Computed values

Q: What does r2SCAN+U give for AcCr(PO4)2 (P-3)?
A: The nearest-neighbour P–O distance is 1.53 angstrom, the nearest-neighbour Cr–O distance is 1.97 angstrom and the nearest-neighbour Ac–O distance is 2.76 angstrom.